Computed values

According to a learned potential, quasi-harmonic to first order, at constant pressure, on a structure that the potential relaxed and DFT didn't, CuAuSn [Pnma] has a constant-pressure heat capacity at room temperature from a machine-learning potential of 74.7 J/(mol K). According to a learned potential, quasi-harmonic to first order, at constant pressure, on a structure that the potential relaxed and DFT didn't, Nd2Ni3As4 [C222] has a constant-pressure heat capacity at room temperature from a machine-learning potential of 216.9 J/(mol K).